First-principles data

Cs₃RbBr₃I in Amm2, orthorhombic was studied in r2SCAN meta-GGA, where its conduction-band effective mass equals 0.38 mₑ.